Simulation summary

Q: What does DFT-r2SCAN give for Ca2LaCu9 in R-3m?
A: The unit cell volume (hexagonal axes, 36 atoms) is 584.3 Å³ and the volume per atom is 16.23 Å³.

Q: What does r2SCAN+rVV10 give for ZnGaSi2P4 in C2?
A: The unit cell volume is 2464 Å³ and the number of atoms in the cell is 128.

Task: estimate the MACE-MPA-0 (machine-learned potential) result for EuCa2Sn4 in Immm.
Answer: unit cell volume 431.8 Å³, number of atoms in the cell 14 and volume per atom 30.84 Å³

Q: What does DFT-PBE give for In5P2As2Sb in I-4m2?
A: The unit cell volume is 591.7 Å³, the number of atoms in the cell is 20 and the volume per atom is 29.59 Å³.

Q: What does DFT-HSE06 give for NbSnSe2 in P-6m2?
A: The unit cell volume is 93.24 Å³ and the number of formula units Z is 1.

Q: What does DFT-r2SCAN give for LuCoGa5 in P4/mmm?
A: The unit cell volume (Z = 1) is 114.5 Å³.

Q: What does DFT-r2SCAN give for ScCo3Ge3 in C2/m?
A: The unit cell volume is 759.4 Å³ and the number of atoms in the cell is 56.

Task: estimate the DFT-r2SCAN result for FeCu8 in I4/mmm.
Answer: unit cell volume 208.6 Å³ and number of formula units Z 2

Task: estimate the DFT-r2SCAN result for Ba3Zn3Bi in P6_3/m.
Answer: unit cell volume (Z = 2) 488.6 Å³

Task: estimate the DFT-PBEsol result for Sr2RhPtH6 in Fm-3m.
Answer: unit cell volume (Z = 4) 428.4 Å³ and volume per atom 10.71 Å³

Task: estimate the DFT-r2SCAN result for YHfRuAg in P4mm.
Answer: unit cell volume 80.10 Å³ and number of atoms in the cell 4

Q: What does rVV10 give for VBr3 in C2/m?
A: The unit cell volume is 433.8 Å³ and the number of atoms in the cell is 16.

Task: estimate the PBE+U result for AgTl2CrF6 in Fm-3m.
Answer: unit cell volume (Z = 4) 680.4 Å³ and volume per atom 17.01 Å³

Task: estimate the DFT (LDA) result for PbFCl-type zirconium oxysulfide.
Answer: unit cell volume (6 atoms) 79.49 Å³

Q: What does DFT-PBE give for Rb4CuBiBr3 in P-6m2?
A: The unit cell volume is 439.2 Å³ and the number of atoms in the cell is 9.

Q: What does DFT-r2SCAN give for TiSi4C5 in I-4m2?
A: The unit cell volume (Z = 2) is 217.6 Å³.

Q: What does DFT-r2SCAN give for Sc3Pd20Ge6 in Fm-3m?
A: The unit cell volume is 1848 Å³, the number of atoms in the cell is 116 and the volume per atom is 15.93 Å³.

Task: estimate the PET-MAD-S 1.6 (machine-learned potential) result for SnSiP2 in I-42d.
Answer: unit cell volume 345.9 Å³, number of atoms in the cell 16 and volume per atom 21.62 Å³

Q: What does DFT-r2SCAN give for Pd5Ag in Cmmm?
A: The unit cell volume (Z = 2) is 183.2 Å³ and the volume per atom is 15.27 Å³.

Q: What does PET-OMat-S (machine-learned potential) give for RuNi3GeSi3 in Pm?
A: The unit cell volume (8 atoms) is 103.2 Å³.

Q: What does r2SCAN+rVV10 give for Pd2HfS6 in P-3m1?
A: The unit cell volume is 185.0 Å³ and the number of atoms in the cell is 9.

Task: estimate the r2SCAN0 result for antifluorite magnesium silicide.
Answer: unit cell volume (Z = 4) 251.3 Å³ and volume per atom 20.94 Å³

Task: estimate the DFT-HSE06 result for CdHg2SeTe2 in I-4m2.
Answer: unit cell volume 399.5 Å³ and number of formula units Z 2

Task: estimate the DFT-HSE06 result for Ag2In2GaSn3 in C222 (remark: doubtful: it relaxed to a cell whose proportions differ from the given one's by over 8%).
Answer: unit cell volume 376.4 Å³ and number of atoms in the cell 16

Task: estimate the DFT-r2SCAN result for Hf3Au5 in P4/mmm.
Answer: unit cell volume 148.3 Å³, number of formula units Z 1 and volume per atom 18.54 Å³

Task: estimate the r2SCAN+rVV10 result for TlSn3Te4 in Cmmm.
Answer: unit cell volume (Z = 2) 507.4 Å³

Task: estimate the DFT-PBEsol result for indium bismuthide (InBi) in P4/nmm.
Answer: unit cell volume (Z = 2) 116.6 Å³

Q: What does revPBE+D3(BJ) give for AlGaPAs in Cm?
A: The unit cell volume is 169.1 Å³, the number of atoms in the cell is 8 and the volume per atom is 21.14 Å³.

Q: What does MS2 give for wittichenite BiCu3S3 (remark: it relaxed far from the starting structure)?
A: The unit cell volume (28 atoms) is 507.9 Å³ and the volume per atom is 18.14 Å³.

Q: What does SevenNet-l3i5 (machine-learned potential) give for RhPb2 in I4/mcm?
A: The unit cell volume is 276.2 Å³ and the number of formula units Z is 4.

Task: estimate the DFT-HSE06 result for TlBiHgF6 in P-6.
Answer: unit cell volume (Z = 1) 136.3 Å³ and volume per atom 15.15 Å³

Task: estimate the DFT-r2SCAN result for Ba6Rh2Pt in P-31m.
Answer: unit cell volume 370.5 Å³ and number of formula units Z 1